Zr3S2Se4 (P-3m1) by rVV10 → unit cell volume 225.3 Å³, number of atoms in the cell 9
holmium oxyhydroxide (HoO(OH)) (Pmn21, orthorhombic) by r2SCAN → unit cell volume (Z = 2) 90.80 Å³
Ir2MgSi2 (Pmmn, orthorhombic) by PET-MAD-S 1.6 (machine-learned potential) → unit cell volume (10 atoms) 153.6 Å³, volume per atom 15.36 Å³
PtCoFe2 (P-6m2, hexagonal) by PET-OMat-S (machine-learned potential) → unit cell volume (4 atoms) 51.27 Å³
Ga2ZrTiSe2 (P4mm) by r2SCAN+rVV10 → unit cell volume 108.4 Å³, number of formula units Z 1
Ga2RbBr8 (C2/m, monoclinic) by r2SCAN+rVV10 → unit cell volume (Z = 2) 746.5 Å³
CsCl-type indium(III) phosphide by MS0 → unit cell volume (2 atoms) 39.88 Å³
LiCl·6H2O (R-3, rhombohedral) by r2SCAN+D3 → unit cell volume (hexagonal axes) 484.2 Å³, number of formula units Z 3
Ni3Fe4 (I4/mmm, tetragonal) by r2SCAN → unit cell volume 159.9 Å³, number of atoms in the cell 14
CdTe (P6422) by r2SCAN+rVV10 → unit cell volume (6 atoms) 184.9 Å³
MgMn6P6O24 (P1, triclinic) by r2SCAN+U → unit cell volume (37 atoms) 489.1 Å³
HgAgNaGeSSe3 (P1, triclinic) by HSE06 → unit cell volume 214.6 Å³, number of formula units Z 1
Zn2ZrCd (P4/mmm, tetragonal) by SOGGA → unit cell volume (4 atoms) 69.03 Å³
Cs5HBr4 (I4/mmm, tetragonal) by HSE06 → unit cell volume 950.0 Å³, number of formula units Z 2
BaNiSn3 (I4mm) by PBEsol → unit cell volume (10 atoms) 248.0 Å³
AlRu4 (I4/m, tetragonal) by r2SCAN → unit cell volume (Z = 2) 137.1 Å³, volume per atom 13.71 Å³
AlGa3N3P (Ima2, orthorhombic) by r2SCAN → unit cell volume (Z = 4) 423.8 Å³
NbHf2TiC4 (Pmm2, orthorhombic) by LDA → unit cell volume (8 atoms) 89.24 Å³
LiCuSO5H (P21/m, monoclinic) by r2SCAN → unit cell volume 199.8 Å³, number of formula units Z 2
C16H12O2 (P21/c, monoclinic) by r2SCAN+D3(BJ) (remark: doubtful: the cell isn't fully relaxed) → unit cell volume (120 atoms) 1147 Å³
Bi5ZnBa4 (C2/m, monoclinic) by r2SCAN → unit cell volume 768.6 Å³, number of formula units Z 2, volume per atom 38.43 Å³
K4FrI5 (Immm, orthorhombic) by r2SCAN+rVV10 → unit cell volume (20 atoms) 932.8 Å³
HfSc2MgO6 (Imm2, orthorhombic) by PBEsol → unit cell volume (Z = 2) 235.7 Å³
Na2ClF (P4/mmm) by PBEsol → unit cell volume (4 atoms) 72.50 Å³
CdRb2Cl2Br2 (I4/mmm, tetragonal) by LDA → unit cell volume (Z = 2) 427.3 Å³
TeMoO6 (P4mm, tetragonal) by r2SCAN → unit cell volume (8 atoms) 108.3 Å³, volume per atom 13.53 Å³
Sc2Ge2O5 (P-3m1, trigonal) by rev-vdW-DF2 → unit cell volume 117.8 Å³, number of atoms in the cell 9
Au2BaSiSe4 (I222, orthorhombic) by r2SCAN → unit cell volume (Z = 2) 445.4 Å³
I-gold monobromide by optB88-vdW → unit cell volume 464.3 Å³, number of formula units Z 8
Pb2ZnBeAs4 (Fmm2, orthorhombic) by PBEsol → unit cell volume (Z = 4) 790.9 Å³
InOF (Fddd) by r2SCAN → unit cell volume (Z = 16) 605.8 Å³
Ir2LaBaGe2 (P4mm, tetragonal) by vdW-DF-C09 → unit cell volume (6 atoms) 136.8 Å³, volume per atom 22.80 Å³